Computed values

crystal, space group, case, theory, result
YAgW2O8, C2/m, -, "an independent-particle absorption spectrum (r²SCAN, shifted to HSE06's gap)", computed height of the onset of absorption above the band gap 0.19 eV; birefringence at 589 nm 0.051; refractive index at 589 nm 2.17
strontium vanadium oxide (SrV2O5), "Pmmn, #59", "gap: HSE06, wavelength: 319, thickness: 500", "an independent-particle absorption spectrum (r²SCAN+U, shifted to HSE06's gap)", computed height of the onset of absorption above the band gap 0.07 eV; refractive index at 319 nm 2.27; birefringence at 319 nm 0.552
sodium scandium titanium oxide (NaScTi15O32), "Pmm2, #25", "gap: HSE06, wavelength: 589, thickness: 500", "an independent-particle absorption spectrum (r²SCAN, shifted to HSE06's gap)", computed height of the onset of absorption above the band gap 0.04 eV; refractive index at 589 nm 2.03; birefringence at 589 nm 0.408
magnesium zinc selenide (Mg13ZnSe14), "P3m1, #156", "gap: G0W0, wavelength: 589, thickness: 500", "an independent-particle absorption spectrum (r²SCAN, shifted to G0W0's gap)", computed height of the onset of absorption above the band gap 1.04 eV; refractive index at 589 nm 2.44; birefringence at 589 nm 0.054
NbRuSb half-Heusler, -, "gap: G0W0, wavelength: 589, thickness: 50", "an independent-particle absorption spectrum (r²SCAN, shifted to G0W0's gap)", computed height of the onset of absorption above the band gap 1.19 eV; refractive index at 589 nm 5.56; birefringence at 589 nm 0.000